Simulation summary

Formula & Method & Conventional cell volume [Å³] & Number of atoms in the cell \\
\hline
scheelite AsGdO₄ & r2SCANh & 287.8 & 24 \\